First-principles data

cubic AgPd₅Se₈ (F4̄3m, No. 216) by r²SCAN → ħω_p (intraband, unscreened) 2.48 eV, lowest plasmon energy 18.31 eV, solar absorptance α_s (opaque) 45 %, light transmittance τ_v of a 10 nm layer 27 %, ⟨ε_2^inter⟩ (800–2500 nm) 28
Sc3AuAl3Sn2 (P-62m) by r²SCAN → ħω_p (intraband, unscreened) 3.57 eV, minimum unscreened plasma energy over polarizations 2.69 eV, lowest plasmon energy 14.63 eV, solar absorptance α_s (opaque) 46 %, light transmittance τ_v of a 10 nm layer 25 %, hyperbolic bandwidth 0.00 eV
tetragonal BaSrZn₂ (P4/mmm, No. 123) by r²SCAN → ħω_p (intraband, unscreened) 4.51 eV, minimum unscreened plasma energy over polarizations 4.38 eV, lowest plasmon energy 8.86 eV, −ε′/ε″ (633 nm) 0.62, solar absorptance α_s (opaque) 33 %, light transmittance τ_v of a 10 nm layer 37 %
orthorhombic Y₃AgAu₂Zn₂In (Amm2, No. 38) by r²SCAN → ħω_p (intraband, unscreened) 3.97 eV, minimum unscreened plasma energy over polarizations 2.77 eV, lowest plasmon energy 12.70 eV, −ε′/ε″ (633 nm) 0.23, solar absorptance α_s (opaque) 41 %, light transmittance τ_v of a 10 nm layer 26 %
monoclinic Rb₂TlTeS (P2₁/m, No. 11) by r2SCAN+rVV10 → ħω_p (intraband, unscreened) 2.68 eV, minimum unscreened plasma energy over polarizations 0.12 eV, lowest plasmon energy 1.85 eV, threshold photon energy ħω_ib for interband absorption 2.03 eV, width of the transparent window on the high-energy side of the plasmon 0.18 eV, solar absorptance α_s (opaque) 70 %
MgPdSi (P21/c) by r²SCAN → ħω_p (intraband, unscreened) 3.83 eV, minimum unscreened plasma energy over polarizations 3.60 eV, lowest plasmon energy 16.57 eV, −ε′/ε″ (633 nm) 0.11, solar absorptance α_s (opaque) 41 %, light transmittance τ_v of a 10 nm layer 28 %
orthorhombic Hf₄NbRh₃ (Pmmm, No. 47) by r²SCAN → ħω_p (intraband, unscreened) 4.36 eV, minimum unscreened plasma energy over polarizations 3.07 eV, lowest plasmon energy 12.43 eV, −ε′/ε″ (633 nm) 0.25, solar absorptance α_s (opaque) 38 %, light transmittance τ_v of a 10 nm layer 25 %
rhombohedral Ca₂Ag₂Au₁₅ (R3̄m, No. 166) by r²SCAN → ħω_p (intraband, unscreened) 5.22 eV, minimum unscreened plasma energy over polarizations 4.76 eV, −ε′/ε″ (633 nm) 1.7, solar absorptance α_s (opaque) 29 %, light transmittance τ_v of a 10 nm layer 47 %, hyperbolic bandwidth 0.00 eV